First-principles data

formula & space group & case & method & surface ionization energy [eV] \\
\hline
Hf$_2$TiS$_4$Se$_2$ & C2/m & sheet, 1 ML & HSE12s & 6.4 \\